{"formula": "I4/mmm Bi2O2Se(103) on F-43m CuBr(110)", "xc": "r2SCAN+rVV10", "work of separation [J/m²]": 0.54, "shortest distance across [Å]": 1.86, "interface dipole [eV]": -0.99}
{"formula": "AgGaSe2O8", "sg": "C2/m, #12", "xc": "DFT (PBEsol)", "lowest optical phonon at the zone centre (negative if imaginary) [cm⁻¹]": 39.74}